AlGa₂NP₂ in I4̄m2, tetragonal
functional: PET-OMAD-S+D3(BJ) (machine-learned potential)
lowest optical phonon frequency at Γ (imaginary shown as negative): 104.8 cm^-1
average κ_L at 300 K: 27.29 W/(m K)
in-plane (⊥ c) lattice thermal conductivity at 300 K: 30.32 W/(m K)
isotopically pure lattice thermal conductivity κ_pure at 300 K, averaged over x, y and z: 27.82 W/(m K)

CaSb₂ in P2₁/m, monoclinic
functional: DFT-r2SCAN
plasma frequency ω_p: 2.0 eV
rms Fermi velocity √⟨v_F²⟩: 0.51 ×10⁶ m/s
ω_log: 8.0 meV
root-mean-square phonon energy ħω_2 weighted by electron–phonon coupling: 10 meV
product λ⟨ω²⟩ of electron-phonon coupling strength and mean-square phonon energy: 57 meV²
λ-weighted median phonon energy: 7.4 meV